- CdZn2HgSTe3 [Amm2]: r2SCAN meta-GGA conventional cell volume (16 atoms) 469.2 Å³
- Mg5S3SeTe [Imm2]: DFT (PBEsol) conventional cell volume 503.2 Å³, number of formula units Z 2
- HfZr3Se6 [C2/m]: r2SCAN meta-GGA conventional cell volume (20 atoms) 461.8 Å³
- Be3CdTe4 [P-43m]: DFT-LDA conventional cell volume 193.6 Å³, number of formula units Z 1, volume per atom 24.20 Å³